First-principles data

We ran PBEsol on Sc2Pt8P [P4/mmm] and found that its unit-cell volume is 168.8 Å³, its number of formula units Z is 1 and its volume per atom is 15.35 Å³. We ran r2SCAN+rVV10 on HgGaAlTe4 [I-4] and found that its unit-cell volume is 446.9 Å³ and its number of atoms in the cell is 14. When orthorhombic InAl3P3Sb [Pmm2] is calculated with AM05, the unit-cell volume is 189.8 Å³ and the number of formula units Z is 1. When BaGa2Se4 [I422] is calculated with rev-vdW-DF2, the unit-cell volume is 401.7 Å³ and the number of atoms in the cell is 14. We ran PBEsol on monoclinic Pb2Ti3O8 [C2/m] and found that its unit-cell volume is 351.6 Å³, its number of formula units Z is 2 and its volume per atom is 13.52 Å³. When cubic perovskite CsPbI3 is calculated with AM05, the unit-cell volume is 247.9 Å³ and the number of atoms in the cell is 5. When tetragonal NbRh2Pd [P4/mmm] is calculated with PBEsol, the unit-cell volume (4 atoms) is 57.82 Å³. When cubic Ti3VC4 [Pm-3m] is calculated with r2SCAN, the unit-cell volume (8 atoms) is 78.63 Å³. When Ti5CN4 [R-3m] is calculated with optB86b-vdW, the unit-cell volume (hexagonal axes) is 286.5 Å³ and the number of formula units Z is 3. When tetragonal CeAsSe [P4/nmm] is calculated with r2SCAN, the unit-cell volume (6 atoms) is 144.8 Å³ and the volume per atom is 24.13 Å³. When MnFeAu4Pd3 [Cm] is calculated with HSE03, the unit-cell volume is 291.3 Å³, the number of formula units Z is 2 and the volume per atom is 16.18 Å³. We ran r2SCAN+U+rVV10 on monoclinic Bi2CuCoO6 [P21/c] and found that its unit-cell volume is 496.0 Å³, its number of atoms in the cell is 40 and its volume per atom is 12.40 Å³.